Calculated properties

RuIrZnGe [F-43m] by r²SCAN → cell volume per atom 13.5 Å³/atom